First-principles data

Compound & Symmetry & Functional & Result \\
\hline
Rh$_3$Pt$_3$Au$_2$Zn$_4$ & I4/mmm, no. 139 & HISS & cell volume V 345.7 Å³; number of formula units Z 2 \\
TmNiGe & Pnma, no. 62 & DFT (r2SCAN) & conventional cell volume 202.6 Å³; number of atoms in the cell 12 \\